Computed values

[r2SCAN+U] ScWF6 (R-3), at 300 K: lattice thermal conductivity within one 100 nm grain (a) = 3.2 W/(m K), lattice thermal conductivity within one 100 nm grain (b) = 3.2 W/(m K), lattice thermal conductivity within one 100 nm grain (c) = 4.2 W/(m K)
[N12] IrRhCoAl3 (Pmm2), neutral Ir monovacancy (next to 8 Al, 2 Co and 4 Ir), supercell size: 48 atoms: density of states within about 0.4 eV of the Fermi level = 0.348 states/eV per atom, largest spin moment on one atom = 0.001 μB
[DFT (r2SCAN)] In4Sn3O12 (P1) (remark: signs depend on the cell's orientation): ions' part of the Pockels coefficient (r33) = -0.44 pm/V, ions' part of the Pockels coefficient (r11) = -0.33 pm/V, ions' part of the Pockels coefficient (r53) = 0.33 pm/V, ions' part of the Pockels coefficient (r13) = -0.20 pm/V, ions' part of the Pockels coefficient (r31) = 0.14 pm/V, ions' part of the Pockels coefficient (r51) = -0.13 pm/V
[r2SCAN+U] copper ferrite (P4122): density = 5.37 g/cm³, energy above competing phases = 32 meV/atom; vs observed: CuFe2O4 (spinel): density 5.42 g/cm³ (293 K)